r2SCAN gives Cu6HfY (Pmm2) a calculated E_gap of 0.00 eV.

PET-OMAD-S (machine-learned potential) predicts that Mg2SnSiN4 (I-42m) (at 10 GPa) has an atomic volume of 11.5 Å3/atom.

r2SCAN predicts that GaIrV2 (Immm) has a DOS at E_F of 0.44 per eV per atom.

r2SCAN+rVV10 shifted to the HSE06 gap gives C20H13NO2 (P21) a long-wavelength refractive index of 1.92, an ε_∞ of 3.67, an index of refraction at 589 nm of 2.09, an optical birefringence (λ → ∞) of 0.489, a birefringence Δn at 589 nm of 0.693 and a ν_d of 4.2.

r2SCAN+rVV10 with HSE06 band edges predicts that Hf on Zn's site in ZnTe (F-43m) has a photoluminescence linewidth at room temperature for recombination of a conduction-band electron with the defect in charge state +2 of 0.21 eV.

r2SCAN+rVV10 gives As2SbY (Pm) a calculated E_gap of 0.00 eV.

r2SCAN+rVV10 with HSE06 band edges gives an Al dopant on a Ge site in CdCu2GeSe2Te2 (C2) (in the growth that favours it most) a defect formation energy E^f for a mid-gap Fermi level of 0.56 eV.

r2SCAN gives AuDySn (P63mc) a DOS at E_F of 0.12 per eV per atom.

r2SCAN+U predicts that Cs2F5Mn (P4/mmm) has a pressure coefficient of the band gap dE_g/dP of 15.4 meV/GPa, a calculated band gap volume deformation potential of -0.33 eV, a calculated V(∂E_g^dir/∂V) of -0.37 eV, a d ln μ/d ln V of the magnetic moment μ of 0.02 and a bulk modulus B of 21.6 GPa.

r2SCAN+U predicts that Ga3MnNa3O8 (R-3m) has a calculated minimum direct energy gap of 3.06 eV.

r2SCAN shifted to the HSE06 gap predicts that NaHSeO4 (P21/c) has a long-wavelength refractive index of 1.60, an ε_∞ of 2.57, an index of refraction at 589 nm of 1.62, an optical birefringence (λ → ∞) of 0.024, a birefringence Δn at 589 nm of 0.024 and a ν_d of 54.

r2SCAN+rVV10 with HSE06 band edges gives ZnSe(110) with a MoSe2(0001) overlayer a valence band discontinuity ΔE_v (positive if higher in the film) of 0.882 eV and a conduction band discontinuity ΔE_c (positive if higher in the film) of -0.0587 eV.

HSE06 predicts that the (11-20) surface of Mo2Ru3W (P-6m2) (6.9 Å film) has a WF of 4.13 eV.

r2SCAN predicts that Hf5Rh4Zn (P4/mmm) has a bare Drude plasma energy of 5.04 eV, a minimum unscreened plasma energy over polarizations of 3.19 eV, a position of the lowest plasmon resonance of 12.55 eV, a plasmonic quality factor −ε_1/ε_2 at 633 nm of 0.31, a fraction of incident sunlight absorbed by an opaque specimen of 40 % and a light transmittance τ_v of a 10 nm layer of 34 %.

r2SCAN gives a neutral In monovacancy in CuAl2-type AgIn2 (In-rich) an unrelaxed formation energy E_f of 0.82 eV and a total moment difference (final − initial) of 0.0 μB.

SevenNet-0 (machine-learned potential) gives SrBi2PbO6 (R3) a softest optical mode frequency at q = 0 (negative if unstable) of 68.81 1/cm.

r2SCAN with HSE06 band edges predicts that O on As's site in Ti2Rh2SbAs (Pm) (site 1a at 0.25 0 0.24) (remark: further charges may be stable) has a free-to-bound emission linewidth at room temperature (hole capture in charge state -2) of 0.19 eV.

r2SCAN+rVV10 with HSE06 band edges predicts that a Mo monovacancy in ordered W0.25Mo0.75Se2 (P-6m2) (site 2h at 1/3 2/3 0.25, in the growth that favours it most) has a formation energy at the VBM for charge state 0 of 3.66 eV, a formation energy at the VBM for charge state -1 of 4.03 eV and a formation energy at the VBM for charge state -4 of 5.92 eV.

r2SCAN gives Sn-119 Moessbauer spectrometry of Ca2Ge2Sn (P4/mbm) a Sn IS vs. CaSnO3 or SnO2 of 2.36 mm/s, a Mössbauer quadrupole splitting of tin of 1.49 mm/s, an electric field gradient V_zz at Sn of -17.9 ×10²¹ V/m² and a tin electric field gradient (EFG) asymmetry parameter of 0.00.

r2SCAN+rVV10 predicts that a film of InTe(111) on MoO3(100) (remark: this method failed a lab check: work of separation) has an interfacial work of separation of 0.71 J/m2.

GFN1-xTB (tight binding) gives WC-type ZrSe (P-6m2) a calculated E_gap of 0.00 eV.

rev-vdW-DF2 gives As3Cs2Th2 (P-6m2) a net spin moment of 0.00 Bohr magnetons per atom.

r2SCAN predicts that N5Sc2YZr2 (R-3m) has an atomic volume of 12.2 Å3/atom.

PET-OMat-S (machine-learned potential) gives BeCdS4Zn2 (P3m1) a stiffness matrix element C44 of 23.10 GPa, a Poisson's ratio (Voigt–Reuss–Hill average) of 0.317, a longitudinal acoustic velocity (polycrystalline average) of 5.142 km s⁻¹, a polycrystalline shear wave velocity of 2.659 km s⁻¹ and a Debye temperature from elastic constants of 325.8 K.

r2SCAN+rVV10 shifted to the HSE06 gap predicts that C12H14CuN4O4 (P21) has a long-wavelength refractive index of 1.65, an ε_∞ of 2.73, an index of refraction at 589 nm of 1.68, an optical birefringence (λ → ∞) of 0.092, a birefringence Δn at 589 nm of 0.096 and a ν_d of 38.

r2SCAN predicts that Pd6CuSb (C2/m) has an interband ε_2 averaged over 800–2500 nm of 45.

r2SCAN+rVV10 gives amorphous Hf91Si9 oxide (remark: a learned potential made the glass; this method failed its lab check; its conductivities tend to be low) a 100 K thermal conductivity by the Allen-Feldman (AF) method of 0.392 W m⁻¹ K⁻¹, a 150 K thermal conductivity by the Allen-Feldman (AF) method of 0.539 W m⁻¹ K⁻¹, a 200 K thermal conductivity by the Allen-Feldman (AF) method of 0.651 W m⁻¹ K⁻¹, a 250 K thermal conductivity by the Allen-Feldman (AF) method of 0.734 W m⁻¹ K⁻¹, a 400 K thermal conductivity by the Allen-Feldman (AF) method of 0.870 W m⁻¹ K⁻¹ and a 500 K thermal conductivity by the Allen-Feldman (AF) method of 0.913 W m⁻¹ K⁻¹.

HSE06 predicts that MnAu2Ag6 (P-1) has a net spin moment of 0.51 Bohr magnetons per atom.

r2SCAN predicts that La4Cu3O4S4 (I-42m) (remark: metallic, and in good metals electrons carry most of the heat) has a bulk-to-shear modulus ratio of 2.04, a P-wave velocity V_P of 4.82 km s⁻¹, a transverse sound velocity of 2.63 km s⁻¹, an average sound velocity of 2.93 km s⁻¹, a Debye temperature T_D of 334 K and a minimum lattice thermal conductivity κ_min of 0.82 W m⁻¹ K⁻¹.

SevenNet-0 (machine-learned potential) gives copper monotelluride (P42/mnm) a softest optical mode frequency at q = 0 (negative if unstable) of 18.64 1/cm.

r2SCAN predicts that K2O4TlY (P2/m) has an electron effective mass at 3° from the a axis of 0.31 m_0, an electron effective mass along the b axis of 0.34 m_0 and an electron effective mass at 3° from the normal to the ab plane of 0.54 m_0.

r2SCAN predicts that the (102) surface of AuSc2 (Pnma) has a WF of 2.97 eV.